DFT results

When the cubic LaRh2(110)/rhombohedral RbHoS2(10-11) interface is calculated with r²SCAN+rVV10 with HSE06 band edges (remark: this method failed a lab check: a barrier's change between two metals on one substrate; 4f levels left out), the Schottky barrier to the conduction band is 0.42 eV and the Schottky barrier to the valence band is 2.74 eV.

When W/CdS(0001) is calculated with r²SCAN with HSE06 band edges (remark: this method failed a lab check: a barrier's change between two contacts on one III–V crystal; this method failed a lab check: a barrier's change between two nitrides or other such compounds on Si or Ge), the Schottky barrier to the conduction band is -0.172 eV and the Schottky barrier to the valence band is 2.34 eV.

When the cubic RuAl(110)/rhombohedral B6As(10-11) interface is calculated with r²SCAN+rVV10 with HSE06 band edges (remark: this method failed a lab check: a barrier's change between two metals on one substrate), the Schottky barrier to the conduction band is 2.17 eV and the Schottky barrier to the valence band is 1.22 eV.

We ran r²SCAN with hybrid band edges on a Lu2Ti2O7/GaN stack (remark: a learned potential made the glass; this method failed a lab check: barrier for electrons) and found that its conduction band offset (Lu2Ti2O7 relative to GaN) is 1.022 eV.

We ran r²SCAN with HSE06 band edges on CoGa3 on 6H-SiC(000-1) (remark: this method failed its lab check) and found that its Schottky barrier to the conduction band is 2.33 eV and its Schottky barrier to the valence band is 0.58 eV.

We ran r²SCAN with HSE06 band edges on ZrSi/GaAs(110) (remark: this method failed a lab check: a barrier's change between two contacts on one III–V crystal; this method failed a lab check: a barrier's change between two nitrides or other such compounds on Si or Ge) and found that its Schottky barrier to the conduction band is 0.75 eV and its Schottky barrier to the valence band is 0.48 eV.

We ran r²SCAN with HSE06 band edges on SrGe/α-Ga2O3(0001) (remark: this method failed its lab check) and found that its Schottky barrier to the conduction band is 0.15 eV and its Schottky barrier to the valence band is 4.47 eV.

When the cubic YPt2(110)/cubic BP(110) interface is calculated with r²SCAN+rVV10 with HSE06 band edges (remark: this method failed a lab check: a barrier's change between two metals on one substrate), the Schottky barrier to the conduction band is 1.38 eV and the Schottky barrier to the valence band is 0.57 eV.

We ran r²SCAN+rVV10 with HSE06 band edges on the Ti(0001)/Sb2Te3 monolayer junction (remark: the sheet didn't stay whole; this method failed a lab check: a barrier's change between two contacts, against spectra) and found that its Schottky barrier to the conduction band is -0.132 eV and its Schottky barrier to the valence band is 0.866 eV.

When the rhombohedral Sb(01-15)/monoclinic Zn2V2O7(110) interface is calculated with r²SCAN+rVV10 with HSE06 band edges (remark: this method failed a lab check: a barrier's change between two metals on one substrate), the Schottky barrier to the conduction band is 0.39 eV and the Schottky barrier to the valence band is 3.06 eV.

We ran r²SCAN+rVV10 with HSE06 band edges on V(110) on Sr-ended SrHfO3(010) (orthorhombic perovskite structure) and found that its Schottky barrier to the conduction band is 1.29 eV.

Measurements on Pt on SiO2 (amorphous) find a Schottky barrier for electrons of 4.4 eV (film). We ran r²SCAN+rVV10 with HSE06 band edges on Pt(001) deposited on quartz-structured SiO2(0001) and found that its Schottky barrier to the conduction band is 3.32 eV.